## Tl₃Cu₂MgF₉ (P4/mmm)
r2SCAN meta-GGA results
nearest neighbours (Cu–F): 2.04 Å
nearest neighbours (Mg–F): 2.04 Å
nearest neighbours (Tl–F): 2.88 Å